First-principles data

We ran r2SCAN on In₄Ni₂YSr in Amm2, #38 and found that its interband ε2 (0.5 eV) is 60, its interband ε2 (0.75 eV) is 38, its interband ε2 (1 eV) is 29, its interband ε2 (1.25 eV) is 21, its interband ε2 (1.5 eV) is 20 and its interband ε2 (2 eV) is 18. We ran r2SCAN+U+rVV10 on CrLiK₂Cl₆ in P3̄m1, #164 and found that its electrons per atom (filled shells, K 3p) is 6.0, its band centre from the valence band top (filled shells, K 3p) is -11.67 eV, its electrons per atom (filled shells, Cr 3d) is 4.5, its band centre from the valence band top (filled shells, Cr 3d) is -1.85 eV, its electrons per atom (filled shells, Cl 3p) is 5.6 and its band centre from the valence band top (filled shells, Cl 3p) is -1.60 eV. When Zn in place of Ga or In at the interface of In0.25Ga0.75As on GaAs(001) (1.56×10¹⁴ per cm²) is calculated with HSE06, the segregation energy (from the interior of GaAs) is -0.13 eV, the segregation energy (from the interior of In0.25Ga0.75As) is 0.03 eV and the partition energy (inside In0.25Ga0.75As less inside GaAs) is -0.16 eV. When Ca2BiO2(AsO4) in Cmc21 is calculated with r2SCAN, the quadrupole coupling size (Bi) is 334 MHz, the highest NQR line (Bi) is 55.3 MHz, the field gradient Vzz (As) is 1.35 ×10²¹ V/m², the field gradient's asymmetry (As) is 0.33, the quadrupole coupling size (As) is 10.2 MHz and the highest NQR line (As) is 5.18 MHz. When Pb₂PoI₂ in R3̄m, #166 is calculated with r2SCAN+rVV10, the electron density of states mass is 0.33 m_e, the effective density of conduction states at 300 K is 4.8e+18 per cm³, the distance to the next conduction band is 0.77 eV, the hole mass is 0.67 m_e, the hole density of states mass is 0.65 m_e and the effective density of valence states at 300 K is 1.3e+19 per cm³. When KC₂O₂N₅ in P1̄, #2 is calculated with r2SCAN, the gap slope with pressure is -40.3 meV/GPa, the calculated gap slope with log volume is 0.64 eV, the calculated least direct gap slope with log volume is 0.52 eV and the hydrostatic bulk modulus is 15.8 GPa. We ran r2SCAN on PtGe₄ in P4/nbm, #125 (remark: metallic, and in good metals electrons carry most of the heat) and found that its bulk over shear modulus is 2.89, its longitudinal sound speed is 3.76 km/s, its transverse sound speed is 1.83 km/s, its mean sound speed is 2.06 km/s, its Debye temperature is 234 K and its minimum lattice thermal conductivity is 0.60 W/(m K). When RhSc₂La in Pnma, #62 is calculated with r2SCAN, the net magnetic moment is 0.00 μB per atom.